Simulation summary

Crystal	Symmetry	System	Theory	Net magnetic moment [μB per atom]
orthorhombic Nb2SeO6	Imm2, no. 44	-	r2SCAN+rVV10	0.00
trigonal CrCdInF6	P312, no. 149	-	r2SCAN+rVV10	0.33
PuSnBr6	C2/m	-	r2SCAN+rVV10	0.00
monoclinic In3NpCl6	P21/c, no. 14	-	r2SCAN+U	0.40
rhombohedral CdAl3(BO3)4	R32, no. 155	-	r2SCAN meta-GGA	0.05
trigonal Ag2NiTi2Se6	P-31m, no. 162	-	r2SCAN meta-GGA	0.00
Ba3Sr2Ca4	C2/m	-	r2SCAN meta-GGA	0.11
triclinic C18H22CuN4O8S2	P-1, no. 2	-	r2SCAN+rVV10	0.02
rhombohedral Cs3CaNp3S8	R-3m, no. 166	-	r2SCAN+rVV10	0.67
triclinic Cu7O4(TeO4)2(SO4)2	P-1, no. 2	-	r2SCAN meta-GGA	0.03
tetragonal ordered Ba0.8Sr0.2O	I4/mmm, no. 139	-	HSE06 hybrid DFT	0.00
AmP	Fm-3m	(001) surface, 8.4 Å film	PBEsol+SOC	2.82